CaMg2N2 (No. 164) by hybrid DFT (HSE06) => volume 13.0 Å³ per atom
C8H6ClI (P1) by r²SCAN+rVV10 => volume 12.5 Å³ per atom